[HSE] Al2Ge3O9 (space group C2/c): volume = 9 A^3/atom
[r²SCAN] YAu2Zn3 (space group C2/m): volume = 18 A^3/atom